DFT results

We ran DFT (r2SCAN) on Ba₂MoO₅ (space group P1) and found that its self-trapping energy of the electron polaron is 0.96 eV and its energy of the self-trapped electron level below the conduction band edge is 2.00 eV.